monoclinic Na3Sr2NpS6 (C2/m)
functional: r2SCAN+rVV10 shifted to the HSE06 gap
calculated blueshift of the absorption onset from the bandgap: 0.17 eV
direct-transition absorption onset at α = 10 × 10⁴ cm⁻¹: 2.71 eV
direct absorption coefficient at 589 nm: 0.47 per μm
ideal solar cell efficiency for a 0.5 μm thick absorber with direct absorption only: 17.6 %

triclinic C18H10O3S3 (P-1)
functional: r2SCAN+rVV10 shifted to the HSE06 gap
calculated blueshift of the absorption onset from the bandgap: 0.10 eV
direct-transition absorption onset at α = 10 × 10⁴ cm⁻¹: 2.10 eV
ideal solar cell efficiency for a 0.5 μm thick absorber with direct absorption only: 21.2 %